Simulation summary

compound & functional & ideal work of separation [J/m^2] & smallest cross-interface atomic separation [Å] & interface dipole (ID) [eV] \\
\hline
WSe$_2$(0001) (P6$_3$/mmc)/MgPSe$_3$(0001) (R$\bar{3}$) stack & r2SCAN+rVV10 & 0.285 & 3.63 & 0.00290 \\